Computed values

| Compound | Space group | Method | Remark | Total spin moment [μB/formula unit] |
|---|---|---|---|---|
| V$_5$Te$_4$ | I4/m, #87 | DFT (r2SCAN) | doubtful: the cells may be in different spin or electronic states, so their differences needn't come from the stated change; another spin order may be lower | 0.95 |